Simulation summary

* C11H19Cl4N3O2Sn (space group P-1): r2SCAN+rVV10 energy above the convex hull 178 meV per atom, cohesive energy 4.33 eV per atom, crystal density 1.86 g/cm³, SOC-corrected formation energy -0.381 eV per atom
* Cs2 S1 Si1 Te2 (space group C2/m): r2SCAN+rVV10 energy above the convex hull 0.0 meV per atom, cohesive energy 3.42 eV per atom, crystal density 3.96 g/cm³, SOC-corrected formation energy -1.011 eV per atom